compound  symmetry  theory  result
Mo2ZrO8  C2/m, #12  r2SCAN+rVV10  unit cell volume 314.2 Å³; number of atoms in the cell 22; volume per atom 14.28 Å³
BaFe(PO4)2  C2/m  r2SCAN+U  cell volume 323.8 Å³; number of formula units Z 2
SiTi3N2  Amm2  DFT-PBEsol  cell volume (12 atoms) 159.8 Å³; volume per atom 13.32 Å³
SnCdSb2  R3m, #160  MACE-MPA-0 (machine-learned potential)  unit cell volume (hexagonal axes, 12 atoms) 432.0 Å³
zincblende BP  -  DFT-PBE  unit cell volume (Z = 4) 93.98 Å³; volume per atom 11.75 Å³
AlGa3Nb4  Pmmm, #47  MACE-MPA-0 (machine-learned potential)  unit cell volume 133.5 Å³; number of formula units Z 1
CdBaF2Cl2  R-3m, #166  BLYP  volume of the conventional unit cell (hexagonal axes) 487.6 Å³; number of formula units Z 3
MgCdZn3Te5  R3m  SG4  unit-cell volume (hexagonal axes) 903.5 Å³; number of atoms in the cell 30
Ca2V2O7  P-1  PET-OMat-S (machine-learned potential)  unit cell volume 304.3 Å³; number of atoms in the cell 22; volume per atom 13.83 Å³
monteponite (CdO)  -  PET-MAD-S 1.6 (machine-learned potential)  unit cell volume (Z = 4) 104.1 Å³; volume per atom 13.01 Å³
SnLiRbBrCl5  P1, #1  AM05  unit cell volume (9 atoms) 288.5 Å³
TaAlBa2O6  Fm-3m, #225  MACE-MPA-0 (machine-learned potential)  unit cell volume (40 atoms) 521.3 Å³
WHfV2S8  Pmm2, #25  r2SCAN+D3(BJ)  volume of the unit cell (Z = 1) 223.6 Å³
Ti4Ta2C4Sb3  P-6m2  DFT (r2SCAN)  unit cell volume (Z = 1) 202.3 Å³
SrAg2Zn2  P4/nmm  PET-OMat-S (machine-learned potential)  volume of the unit cell 225.3 Å³; number of formula units Z 2
MnMoNbZr3Ge3  Immm, #71  DFT (r2SCAN)  volume of the unit cell 644.0 Å³; number of atoms in the cell 36
UAs2  P4/nmm, #129  DFT-PBEsol  conventional cell volume (6 atoms) 121.1 Å³; volume per atom 20.19 Å³
low quartz (SiO2)  -  DFT-PBEsol  cell volume V (Z = 3) 115.4 Å³; volume per atom 12.82 Å³
Na2DyYS4  P2/m  DFT (r2SCAN)  unit cell volume (8 atoms) 180.9 Å³; volume per atom 22.61 Å³
zincblende GaP  F-43m, #216  DFT (r2SCAN)  unit cell volume 164.4 Å³; number of atoms in the cell 8
rock-salt CsBr  Fm-3m  DFT-PBEsol  unit cell volume 373.5 Å³; number of formula units Z 4; volume per atom 46.69 Å³
ZnAuSr  Pnma, #62  SevenNet-l3i5 (machine-learned potential)  volume of the unit cell 294.6 Å³; number of formula units Z 4
Sc2In2N  R-3m  DFT (r2SCAN)  cell volume V (hexagonal axes, Z = 3) 284.8 Å³
Mn2TiS6  P-3m1, #164  rev-vdW-DF2  cell volume (9 atoms) 157.9 Å³